DFT results

Formula & Space group & Method & Electronic heat capacity coefficient γ [mJ/(mol K²)] \\
\hline
Ir$_{4}$Pt$_{4}$Cu$_{3}$Ni$_{3}$ & P1 & PBEsol+DMFT & 52.93 \\